| formula | symmetry | case | functional | remark | result | expt. |
|---|---|---|---|---|---|---|
| Cs₂Rb₂N₉Cl | Pn3̄ | - | HSE06 | - | theoretical minimum direct band gap 5.08 eV; theoretical energy gap including spin-orbit interaction 5.07 eV | - |
| WHfN₂ | P6̄m2 | - | SevenNet-0 (machine-learned potential) | - | formation energy -0.89 eV per atom | - |
| InAl3P4 | R3m | - | B3LYP | - | theoretical direct band gap 3.293 eV | - |
| TaRbOCl₄ | P2/c | - | r2SCAN+rVV10 | - | formation energy -2.19 eV per atom | - |
| Ge2AsP | Cm | sheet, 2 layers | PET-OMAD-S+D3(BJ) (machine-learned potential) | - | cleavage energy E_cl 0.77 J/m² | - |
| SnPbRb₂Po₄ | I4̄2m | - | r2SCAN+rVV10 | - | bulk modulus B_0 18 GPa | - |
| Pt₂HfMg | Fm3̄m | - | r2SCAN | - | bulk modulus B_0 171 GPa | - |
| Ti₂Al₃LiO₉ | P3 | - | r2SCAN | - | net spin moment 0.00 μB/atom | - |
| Mo₆HgSe₆S₂ | R3̄ | - | r2SCAN | - | V/N 21.0 Å^3/atom | - |
| TiPrLiO₄ | P4/nmm | - | r2SCAN | 4f levels left out | theoretical electronic band gap 2.84 eV | - |
| TaTiCN | P3m1 | - | r2SCAN | - | V/N 10.4 Å^3/atom | - |
| cubic FeLaO₃ | - | - | PBE | - | unit cell dimension a 3.869 Å; theoretical density 6.961 g cm⁻³; average nearest-neighbour interatomic distance 2.095 Å; average distance from Fe to its 6 nearest neighbors 1.934 Å | FeLaO3 (orthorhombic, Pnma): density = 6.63 g/cm³ |